Computed values

the study of adsorption in BEEF-vdW (on RPBE's structures) run on Fe5Ni2 in C2/m, (31-1) surface, slab: large finished: spread of the adsorption energy of O over BEEF-vdW's ensemble = 0.20 eV
r²SCAN+rVV10 run on Hg2CdTeSe2 in Cmc2_1 finished: states at the Fermi level = 0.002 per eV per atom